First-principles data

At the r2SCAN+rVV10 level, Sc2Co12P7 (space group P-6) shows a cell volume V (21 atoms) of 235.6 Å³ and a volume per atom of 11.22 Å³.
According to DFT-PBEsol, tetragonal Sm2ZnIn (space group P4/mmm) has a cell volume V (Z = 1) of 103.8 Å³ and a volume per atom of 25.95 Å³.
According to DFT-PBE, B2 AgMg (space group Pm-3m) has a conventional cell volume of 37.05 Å³, a number of formula units Z of 1 and a volume per atom of 18.52 Å³.
According to DFT-r2SCAN, Cd$_{2}$S$_{3}$SeSn$_{2}$ (space group #123) has a unit cell volume of 184.0 Å³ and a number of formula units Z of 1.